DFT results

LDA predicts that the scandium silver silicide ScAg5Si (P4/mmm) has a cell volume V of 120.7 Å³, a number of formula units Z of 1 and a volume per atom of 17.24 Å³. r²SCAN gives the nickel scandium sulfide NiSc2S4 (Imma) a cell volume (28 atoms) of 564.2 Å³. EAM (force field) predicts that face-centered cubic Ta has a unit cell volume of 70.97 Å³ and a number of atoms in the cell of 4. HSE06 gives ZnHg4S2Te3 (R3m) a volume of the unit cell (hexagonal axes) of 905.6 Å³, a number of formula units Z of 3 and a volume per atom of 30.19 Å³. rev-vdW-DF2 predicts that the zirconium tin sulfide ZrSnS4 (P2/m) has a unit cell volume (Z = 1) of 137.8 Å³ and a volume per atom of 22.96 Å³. r²SCAN gives YHfPt6 intermetallic (P4/mmm) a unit cell volume of 132.9 Å³, a number of formula units Z of 1 and a volume per atom of 16.61 Å³. r²SCAN gives AlBiTeO6 (P312) a unit cell volume of 112.0 Å³, a number of formula units Z of 1 and a volume per atom of 12.45 Å³. LAK gives LiSi2P3 (Cc) a unit cell volume (Z = 4) of 458.4 Å³ and a volume per atom of 19.10 Å³. GGA-PBEsol gives Sc2OSSe (P63mc) a conventional cell volume of 173.6 Å³ and a number of atoms in the cell of 10. PET-OMat-S (machine-learned potential) predicts that TaWCu2 intermetallic (Pm) has a conventional cell volume (Z = 1) of 58.05 Å³ and a volume per atom of 14.51 Å³. r2SCANh gives PtGeSe (Pca2_1) a unit cell volume (12 atoms) of 220.6 Å³. r²SCAN gives the lanthanum copper oxide LaCu7O12 (Im-3) a unit cell volume (40 atoms) of 387.6 Å³. LDA predicts that rock-salt InN (Fm-3m) has a conventional cell volume (8 atoms) of 97.19 Å³. r²SCAN predicts that the barium tin telluride Ba3SnTe4 (Pm-3m) has a volume of the conventional unit cell of 332.7 Å³ and a number of atoms in the cell of 8. GGA-PBEsol predicts that CaMgAsO4F (C2/c) has a cell volume V (32 atoms) of 388.7 Å³. WC predicts that Rh7Zn intermetallic (Fm-3m) has a cell volume V of 436.6 Å³ and a number of formula units Z of 4. r2SCAN+U gives the thallium neptunium chloride TlNpCl5 (C2/c) a unit cell volume (28 atoms) of 964.9 Å³ and a volume per atom of 34.46 Å³. GGA-PBE gives AlIn2AsSb2 (P3m1) a volume of the unit cell of 191.7 Å³ and a number of atoms in the cell of 6. r²SCAN predicts that Mg4IrPtSn2 intermetallic (P-6m2) has a unit cell volume (Z = 1) of 154.7 Å³ and a volume per atom of 19.34 Å³. r²SCAN predicts that AuAl (P4/nmm) has a conventional cell volume (Z = 2) of 66.92 Å³ and a volume per atom of 16.73 Å³. r²SCAN predicts that TbMnN2 (P4/mmm) has a volume of the conventional unit cell (Z = 1) of 48.08 Å³ and a volume per atom of 12.02 Å³. r²SCAN gives the rubidium actinium indium oxide Rb4Ac3InO8 (R-3m) a conventional cell volume (hexagonal axes, Z = 3) of 956.2 Å³ and a volume per atom of 19.92 Å³. r²SCAN predicts that CdIn2SiAs4 (I-4) has a unit cell volume (Z = 2) of 418.9 Å³. MACE-MPA-0 (machine-learned potential) predicts that vacancy-ordered double perovskite PtRb2Cl6 (Fm-3m) has a unit cell volume of 1113 Å³ and a number of atoms in the cell of 36.